a learned potential, which relaxed it where DFT didn't predicts that hexagonal Zr₅Sn in P6̄2m has a volume from machine-learning force field relaxation without DFT refinement of 22.44 Å³ per atom, a formation energy from geometry optimization with a machine learning interatomic potential alone of -0.224 eV/atom and a ML-predicted energy above hull at the ML-relaxed geometry of 75 meV atom⁻¹.
r²SCAN+D3(BJ) predicts that a 2D sheet of orthorhombic AgNO₂ (silver(I) nitrite) in Imm2 (2 layers) has a cleavage energy of 0.55 J m⁻².